We ran PBE+U on rhombohedral LiVC2O6 (R-3) and found that its unit cell volume (hexagonal axes) is 291.0 Å³ and its number of formula units Z is 3.
When orthorhombic YScO3 (Ibca) is calculated with r²SCAN, the unit cell volume (80 atoms) is 1071 Å³.
When In4Te3S (Fmm2) is calculated with HISS, the unit cell volume is 1007 Å³ and the number of formula units Z is 4.
When Ba2Cd(OH)6 (P21/c) is calculated with r²SCAN, the unit cell volume is 342.3 Å³, the number of formula units Z is 2 and the volume per atom is 11.41 Å³.
When GdMg8Cu (C2/m) is calculated with r²SCAN, the unit cell volume is 904.0 Å³ and the number of formula units Z is 4.
When monoclinic HfVO4 (Pc) is calculated with MACE-MPA-0 (machine-learned potential), the unit cell volume (Z = 2) is 131.9 Å³ and the volume per atom is 10.99 Å³.
When cubic RhZn (Pm-3m) is calculated with r2SCAN+SOC, the unit cell volume is 26.61 Å³ and the number of atoms in the cell is 2.
We ran PET-OMat-S (machine-learned potential) on BaSi2 (P4332) and found that its unit cell volume (Z = 4) is 310.5 Å³ and its volume per atom is 25.88 Å³.
When orthorhombic Sn8S7Se (Fmm2) is calculated with LDA, the unit cell volume is 1469 Å³ and the number of formula units Z is 4.
We ran r²SCAN on monoclinic Al5Si18C20PN4 (Pm) and found that its unit cell volume is 498.2 Å³ and its number of atoms in the cell is 48.
When monoclinic MnTaO4 (P2/c) is calculated with r2SCAN+U, the unit cell volume (Z = 2) is 131.8 Å³.
We ran r²SCAN on HfNb4SnC4 (R-3m) and found that its unit cell volume (hexagonal axes, 30 atoms) is 402.0 Å³.
When monoclinic LiAgFeTe2 (C2/m) is calculated with PET-OMat-S (machine-learned potential) (remark: not the ground state), the unit cell volume is 270.4 Å³ and the number of atoms in the cell is 10.
We ran PET-OMAD-S+D3(BJ) (machine-learned potential) on anatase-type SnO2 (I41/amd) and found that its unit cell volume is 162.5 Å³, its number of atoms in the cell is 12 and its volume per atom is 13.55 Å³.
We ran optB88-vdW on cubic perovskite CaSnO3 (Pm-3m) and found that its unit cell volume is 66.88 Å³ and its number of formula units Z is 1.
We ran PET-OMat-S (machine-learned potential) on orthorhombic Al3GaN2PSb (Amm2) and found that its unit cell volume is 268.5 Å³ and its number of formula units Z is 2.